{"compound": "Pnna SnWO4 (110) on a P213 OsSi (110) substrate", "method": "r²SCAN+rVV10", "ideal work of separation [J/m^2]": 1.55, "shortest interfacial contact distance [Å]": 1.66}
{"compound": "Fm-3m K2O (110) on an I41/amd HfSiO4 (101) substrate", "method": "r²SCAN+rVV10", "ideal work of separation [J/m^2]": 2.60, "shortest interfacial contact distance [Å]": 1.92, "dipole potential step across the interface [eV]": -2.17}